Computed values

InPtTh (space group P6̄2m, No. 189); r2SCAN; unit cell volume 209.6 Å³; number of formula units Z 3; volume per atom 23.29 Å³
Ga₂In₂SbAs₃ (space group P3m1, No. 156); SOGGA; unit cell volume 212.8 Å³; number of atoms in the cell 8
Ir₃Ti₂La (space group P4/mmm, No. 123); PBEsol; unit cell volume (Z = 1) 100.3 Å³
ZnSiN₂ (space group R3̄m, No. 166); PBEsol; cell volume V (hexagonal axes) 102.7 Å³; number of atoms in the cell 12